Computed values

Zn5TiHf4 in #123 by r2SCAN => mean net atomic charge of Hf from Bader analysis 1.06 e, mean net atomic charge of Ti from Bader analysis 1.07 e, mean net atomic charge of Zn from Bader analysis -1.06 e
Co7Ho2B3 in #191 by r2SCAN => mean net atomic charge of Ho from Bader analysis 1.54 e, mean net atomic charge of Co from Bader analysis -0.23 e, mean net atomic charge of B from Bader analysis -0.49 e
Al2Ir2Ca3 in #57 by r2SCAN => mean net atomic charge of Ca from Bader analysis 1.33 e, mean net atomic charge of Ir from Bader analysis -2.97 e, mean net atomic charge of Al from Bader analysis 0.97 e
Sn2KP2 in #166 by r2SCAN+rVV10 => mean net atomic charge of K from Bader analysis 0.76 e, mean net atomic charge of Sn from Bader analysis 0.67 e, mean net atomic charge of P from Bader analysis -1.05 e
Cu9Sc2La in #194 by r2SCAN => mean net atomic charge of La from Bader analysis 1.42 e, mean net atomic charge of Sc from Bader analysis 1.53 e, mean net atomic charge of Cu from Bader analysis -0.50 e
rutile molybdenum dioxide by r2SCAN+U => mean net atomic charge of Mo from Bader analysis 2.37 e, mean net atomic charge of O from Bader analysis -1.18 e
AsP in #156 by r2SCAN+rVV10 => mean net atomic charge of As from Bader analysis 0.19 e, mean net atomic charge of P from Bader analysis -0.19 e
InRhSc in #62 by r2SCAN => mean net atomic charge of Sc from Bader analysis 1.58 e, mean net atomic charge of Rh from Bader analysis -1.57 e, mean net atomic charge of In from Bader analysis 0.00 e
ZnPd6La in #123 by r2SCAN => mean net atomic charge of La from Bader analysis 1.48 e, mean net atomic charge of Pd from Bader analysis -0.34 e, mean net atomic charge of Zn from Bader analysis 0.55 e
PtPd8As2 in #12 by r2SCAN => mean net atomic charge of Pd from Bader analysis -0.03 e, mean net atomic charge of Pt from Bader analysis -0.29 e, mean net atomic charge of As from Bader analysis 0.25 e
Au2PdMg3 in #123 by r2SCAN => mean net atomic charge of Mg from Bader analysis 1.61 e, mean net atomic charge of Pd from Bader analysis -1.63 e, mean net atomic charge of Au from Bader analysis -1.59 e
SnSr2GeTe5 in #36 by r2SCAN+rVV10 => mean net atomic charge of Sr from Bader analysis 1.49 e, mean net atomic charge of Sn from Bader analysis 0.74 e, mean net atomic charge of Ge from Bader analysis 0.39 e, mean net atomic charge of Te from Bader analysis -0.82 e
Zr5Sn3P in P63/mcm by r2SCAN => mean net atomic charge of Zr from Bader analysis 1.25 e, mean net atomic charge of Sn from Bader analysis -1.55 e, mean net atomic charge of P from Bader analysis -1.62 e
RhPtTe4 in #10 by r2SCAN+rVV10 => mean net atomic charge of Pt from Bader analysis -0.46 e, mean net atomic charge of Rh from Bader analysis -0.20 e, mean net atomic charge of Te from Bader analysis 0.17 e
Mn2BaGe2 in #139 by r2SCAN => mean net atomic charge of Ba from Bader analysis 1.23 e, mean net atomic charge of Mn from Bader analysis 0.52 e, mean net atomic charge of Ge from Bader analysis -1.14 e
AcGeSbO6 in #163 by r2SCAN => mean net atomic charge of Ac from Bader analysis 2.43 e, mean net atomic charge of Ge from Bader analysis 2.53 e, mean net atomic charge of Sb from Bader analysis 3.05 e, mean net atomic charge of O from Bader analysis -1.34 e
HgNpO8Te2 in #12 by r2SCAN+rVV10 => mean net atomic charge of Hg from Bader analysis 1.13 e, mean net atomic charge of Np from Bader analysis 2.88 e, mean net atomic charge of Te from Bader analysis 2.42 e, mean net atomic charge of O from Bader analysis -1.11 e
KCON5 in #14 by r2SCAN => mean net atomic charge of K from Bader analysis 0.89 e, mean net atomic charge of C from Bader analysis 1.48 e, mean net atomic charge of O from Bader analysis -0.64 e, mean net atomic charge of N from Bader analysis -0.35 e
Ga4Rh5Cr in #47 by r2SCAN => mean net atomic charge of Cr from Bader analysis 0.89 e, mean net atomic charge of Rh from Bader analysis -0.71 e, mean net atomic charge of Ga from Bader analysis 0.67 e
Sn3HgSbP in #11 by r2SCAN+rVV10 => mean net atomic charge of Hg from Bader analysis -0.27 e, mean net atomic charge of Sn from Bader analysis 0.56 e, mean net atomic charge of Sb from Bader analysis -0.46 e, mean net atomic charge of P from Bader analysis -0.96 e
Tl3Sc3HfSe8 in R-3m by r2SCAN+rVV10 => mean net atomic charge of Tl from Bader analysis 0.60 e, mean net atomic charge of Sc from Bader analysis 1.80 e, mean net atomic charge of Hf from Bader analysis 2.11 e, mean net atomic charge of Se from Bader analysis -1.16 e
Rh2NiLa in #166 by r2SCAN => mean net atomic charge of La from Bader analysis 1.42 e, mean net atomic charge of Ni from Bader analysis -0.14 e, mean net atomic charge of Rh from Bader analysis -0.64 e
Pd2LaAsP in #129 by r2SCAN => mean net atomic charge of La from Bader analysis 1.65 e, mean net atomic charge of Pd from Bader analysis -0.38 e, mean net atomic charge of As from Bader analysis -0.30 e, mean net atomic charge of P from Bader analysis -0.58 e
YGdH2Br4 in #187 by r2SCAN+rVV10 => mean net atomic charge of Gd from Bader analysis 1.90 e, mean net atomic charge of Y from Bader analysis 2.01 e, mean net atomic charge of H from Bader analysis -0.63 e, mean net atomic charge of Br from Bader analysis -0.67 e
Ca5Ge3 in I4/mcm by r2SCAN => mean net atomic charge of Ca from Bader analysis 1.32 e, mean net atomic charge of Ge from Bader analysis -2.20 e
Sr2RuO4 (distrontium ruthenate) in #142 by r2SCAN => mean net atomic charge of Sr from Bader analysis 1.59 e, mean net atomic charge of Ru from Bader analysis 1.81 e, mean net atomic charge of O from Bader analysis -1.25 e
AgRhCa3 in #69 by r2SCAN => mean net atomic charge of Ca from Bader analysis 1.24 e, mean net atomic charge of Rh from Bader analysis -2.16 e, mean net atomic charge of Ag from Bader analysis -1.57 e
CsBr4 in #14 by r2SCAN+rVV10 => mean net atomic charge of Cs from Bader analysis 0.85 e, mean net atomic charge of Br from Bader analysis -0.21 e
SmCuP2 in I4/mmm by r2SCAN => mean net atomic charge of Sm from Bader analysis 1.66 e, mean net atomic charge of Cu from Bader analysis 0.20 e, mean net atomic charge of P from Bader analysis -0.93 e
Sc3GaN in Cmcm by r2SCAN => mean net atomic charge of Sc from Bader analysis 1.39 e, mean net atomic charge of Ga from Bader analysis -2.12 e, mean net atomic charge of N from Bader analysis -2.04 e
Ca3YAl8 in R3m by r2SCAN => mean net atomic charge of Ca from Bader analysis 1.26 e, mean net atomic charge of Y from Bader analysis 1.43 e, mean net atomic charge of Al from Bader analysis -0.65 e
In5Sr in #191 by r2SCAN => mean net atomic charge of Sr from Bader analysis 1.34 e, mean net atomic charge of In from Bader analysis -0.27 e